crystal; space group; method; result
cubic Y₂AgSi; Fm3̄m; WC; conventional cell volume (Z = 4) 350.3 Å³
tetragonal CaMgSb; I4/mmm; r²SCAN; "conventional cell volume 321.2 Å³; number of atoms in the cell 12; volume per atom 26.77 Å³"